Calculated properties

Ba<sub>8</sub>IrAgAu<sub>2</sub> (P2/m) | r²SCAN | mean Bader basin volume (Ba): 44.2 Å³ | mean Bader basin volume (Ir): 50.2 Å³ | mean Bader basin volume (Ag): 56.5 Å³ | mean Bader basin volume (Au): 55.7 Å³
La3Li3Bi4 (I-43d) | MACE-MPA-0 (machine-learned potential) | formation energy: -0.73 eV per atom
ordered BaMg<sub>0.8</sub>Zn<sub>0.2</sub> (P4/mmm) | r²SCAN | unscreened plasma energy of free electrons: 3.74 eV | least unscreened plasma energy over polarisations: 3.46 eV | lowest plasmon: 7.78 eV | plasmonic quality −ε1/ε2 at 633 nm: 0.14 | sunlight absorbed by an opaque piece: 41 % | daylight through a 10 nm film: 35 %
SrFe2As2 (I4/mmm) | LAK | formation energy: -0.53 eV per atom
K<sub>2</sub>Si<sub>2</sub>O<sub>5</sub> (Cc), aluminum incorporated on the silicon sublattice (Al<sub>Si</sub>), Wyckoff position 4a (0.1, 0.27, 0.22) | r²SCAN with HSE06 band edges | transition level above valence band (0/-1): 1.94 eV | transition level below conduction band (0/-1): 4.23 eV
MgIn<sub>2</sub>SnAs<sub>4</sub> (I-42m), antimony incorporated on the tin sublattice (Sb<sub>Sn</sub>), in the growth limit that most favours this defect | r²SCAN+rVV10 with HSE06 band edges | formation energy with Fermi level at valence band top (charge +1): 0.08 eV | formation energy with Fermi level at valence band top (charge 0): 0.99 eV
La<sub>4</sub>PdAg<sub>3</sub> (Pmm2), biaxially strained by -1.5% in the (001) plane | HISS+SOC | calculated band gap: 0.00 eV
Sc3TiRh4AsTe3 (I222) | r²SCAN+rVV10 | density: 7.48 g/cm³ | energy above competing phases: 42 meV/atom | cohesive energy: 5.38 eV/atom
YPtP (P-6m2), neutral vacancy on the yttrium sublattice (V<sub>Y</sub>), yttrium chemical potential at its upper limit | r²SCAN | unrelaxed formation energy: 4.77 eV | change of net moment: 0.0 μB
BaPd<sub>2</sub>In<sub>3</sub> (Cmcm) | r²SCAN | reflectance (450 nm): 49 % | reflectance (550 nm): 54 % | reflectance (633 nm): 56 % | reflectance (650 nm): 56 %
Sr<sub>2</sub>(VO)<sub>3</sub>(SeO<sub>3</sub>)<sub>5</sub> (Pnma) | r²SCAN0 (remark: in its own antiferromagnetic order) | net magnetic moment: 0.00 μB per atom
MgAuAl (Pnma) | r²SCAN | interband ε2 (3 eV): 13 | interband ε2 (5 eV): 3.3
Sc<sub>6</sub>CuAs<sub>2</sub> (P-62m) | r²SCAN | nearest neighbours (Sc–Cu): 2.66 Å | nearest neighbours (Sc–As): 2.82 Å
SrRhF<sub>6</sub> (Fm-3m) | r²SCAN | field gradient Vzz (F): 18.4 ×10²¹ V/m² | field gradient's asymmetry (F): 0.00
Nb<sub>3</sub>SiGa (P4/mbm), substitutionally disordered alloy | r²SCAN | mixing energy: -26.6 meV/atom | interaction parameter: -0.266 eV per shared site | density: 7.68 g/cm³ | volume above Vegard's law: -0.1 %
CaCd3Cl8 (R-3m) | r²SCAN+rVV10 | electron mass (in the ab plane): 0.39 m_e | electron mass (along c): 0.47 m_e